Computed values

* Pb5Se4Te (space group C2/m): HSE minimum distance from Te to its nearest neighbors 3.198 Å, first-shell Te bond distance (max.) 3.218 Å
* CuTaF6 (space group R-3): r²SCAN single-crystal elastic constant C11 24.6 GPa, single-crystal elastic constant C12 4.8 GPa, single-crystal elastic constant C13 15.0 GPa, single-crystal elastic constant C33 38.4 GPa, single-crystal elastic constant C44 11.9 GPa, single-crystal elastic constant C14 -5.2 GPa
* La3InTe2 (space group Immm): r²SCAN+rVV10 atomic volume 34.4 Å³/atom
* RuIr2Zn (space group P4/mmm): r²SCAN ε1 at 633 nm -11, imaginary dielectric function ε2(633 nm) 28
* C16H4Cl4N4 (space group P-1), +1% biaxial strain in the (001) plane: r²SCAN+rVV10 (remark: doubtful) hole effective mass (harmonic mean over directions) 1.362 m₀
* AgLiSn2Br6 (space group R3), on the lattice of NaLiSn2Br6: mTASK calculated energy band gap 4.23 eV
* AgScO2(11-20)/TiO2(100) (P4_2/mnm), coincidence cell 3: r²SCAN+rVV10 separation work 1.04 J/m², shortest interatomic distance across the interface 1.92 Å, interface dipole Δ -1.70 eV
* MoSbF6 (space group R-3), on the lattice of MoBiF6: HSE calculated energy band gap 3.47 eV
* Ti2TaCu6 (space group P6/mmm): r²SCAN (remark: metallic, and in good metals electrons carry most of the heat) electronic heat conductivity λe at 300 K by the Wiedemann–Franz–Lorenz law 39 W/m·K, Pugh's ductility index (B/G) 2.20, longitudinal elastic wave velocity (vl) 5.35 km/s, vt 2.85 km/s, average sound speed v_avg 3.18 km/s, θD 401 K, minimal lattice thermal conductivity (k_min) 1.1 W/m·K
* MgCd7O8 (space group P3m1), H(i) defect: HSE (1+/0) thermodynamic transition level above the valence band edge 1.44 eV, (1+/0) thermodynamic transition level below the conduction band edge 0.02 eV
* Cs2CoFeS4 (space group Fddd): r²SCAN+rVV10 S quadrupolar coupling constant CQ (absolute value) 7.85 MHz, highest NQR transition frequency for S 4.00 MHz
* Tl3Bi2CrSe6 (space group C2/m): r²SCAN+rVV10 ⟨V_Bader⟩(Tl) 30.0 Å³, ⟨V_Bader⟩(Bi) 23.7 Å³, ⟨V_Bader⟩(Cr) 11.3 Å³, ⟨V_Bader⟩(Se) 29.9 Å³